Computed values

r2SCAN+rVV10 with HSE06 band edges run on Si2N2O(010) [Cmc21] covered by NdB6(111) [Pm-3m] (remark: this method failed a lab check: a barrier's change between two metals on one substrate; 4f levels left out) finished: Schottky barrier to the conduction band = 4.32 eV, Schottky barrier to the valence band = 2.33 eV